Cs2YBiS4 in P2/m; r2SCAN; cell volume V: 239.9 Å³; number of atoms in the cell: 8
LiMgB2H in R3m; PBEsol; cell volume V (hexagonal axes, 15 atoms): 143.8 Å³
CuAl3 in R-3m; SevenNet-0 (machine-learned potential); cell volume V (hexagonal axes): 182.2 Å³; number of atoms in the cell: 12; volume per atom: 15.18 Å³
LiO2 in Fd-3m; WC; cell volume V (Z = 16): 776.8 Å³
SrMgZnGa2 in I-4m2; HSE06; cell volume V: 224.9 Å³; number of atoms in the cell: 10
cubic HgTe in F-43m; PBEsol, at 300 K with vibrations, on the crystal relaxed again in that; cell volume V: 277.2 Å³; number of atoms in the cell: 8; volume per atom: 34.65 Å³
Ge3Si4C3 in R3m; PET-OMat-S (machine-learned potential); cell volume V (hexagonal axes, 30 atoms): 455.4 Å³
Hf4RuRh3 in I4/mmm; r2SCAN; cell volume V (Z = 2): 274.1 Å³
Mg3Sc4Zr in P4/mmm; r2SCAN+rVV10+SOC; cell volume V: 187.3 Å³; number of formula units Z: 1
Ag3Pd3Sn2 in Pm; PBEsol; cell volume V (Z = 1): 134.2 Å³
BaSc4Ga5 in P4/mmm; r2SCAN; cell volume V (Z = 1): 210.2 Å³
BaSrV2O6 in Cmc2_1; r2SCAN+U; cell volume V: 508.4 Å³; number of atoms in the cell: 40
Sc2HfS4 in Cmmm; r2SCAN; cell volume V: 276.2 Å³; number of atoms in the cell: 14; volume per atom: 19.73 Å³
WNi4Al3 in I4/mmm; PBEsol; cell volume V: 196.2 Å³; number of atoms in the cell: 16; volume per atom: 12.26 Å³
MgNi2In in P4/mmm; PBEsol; cell volume V: 56.88 Å³; number of atoms in the cell: 4
GdMnSb3 in Pbcm; PBE+U; cell volume V (20 atoms): 485.0 Å³
BaN2 in C2/c; r2SCAN; cell volume V (12 atoms): 221.0 Å³; volume per atom: 18.42 Å³
Sr2Nb2O7 in P2_1; r2SCAN; cell volume V: 608.1 Å³; number of formula units Z: 4
CoCuAl12 in R-3; PBEsol; cell volume V (hexagonal axes, Z = 3): 630.6 Å³
Ba2CaZr3O9 in Amm2; SevenNet-l3i5 (machine-learned potential); cell volume V: 455.0 Å³; number of formula units Z: 2
MgHgZn2S4 in R3m; PBEsol; cell volume V (hexagonal axes): 515.2 Å³; number of atoms in the cell: 24; volume per atom: 21.47 Å³
Sr2NH in R-3m; r2SCAN+rVV10; cell volume V (hexagonal axes, Z = 3): 233.9 Å³
Ga2Al3P3As2 in R3m; GFN1-xTB (tight binding); cell volume V (hexagonal axes, 30 atoms): 661.9 Å³
Cu15Se8 in Pmn2_1; r2SCAN; cell volume V: 774.6 Å³; number of formula units Z: 2; volume per atom: 16.84 Å³
W2AlSi3 in P4mm; PET-OMAD-S (machine-learned potential); cell volume V: 82.52 Å³; number of atoms in the cell: 6; volume per atom: 13.75 Å³
CON2S2 in C2/c; HSE06+D3; cell volume V: 396.7 Å³; number of atoms in the cell: 24; volume per atom: 16.53 Å³
body-centered cubic W; LDA; cell volume V (2 atoms): 30.81 Å³
perovskite CaTiO3 in Pnma; HSE06; cell volume V: 221.6 Å³; number of formula units Z: 4
SrCdZn2Sn in Imm2; PBEsol; cell volume V: 229.2 Å³; number of formula units Z: 2
TiTaC2 in P4/mmm; r2SCAN+rVV10; cell volume V (4 atoms): 42.40 Å³; volume per atom: 10.60 Å³
FeSi2 in Fm-3m; HISS; cell volume V: 148.0 Å³; number of formula units Z: 4
NiAs-type TiSe in P63/mmc; r2SCAN+SOC; cell volume V: 68.58 Å³; number of atoms in the cell: 4; volume per atom: 17.14 Å³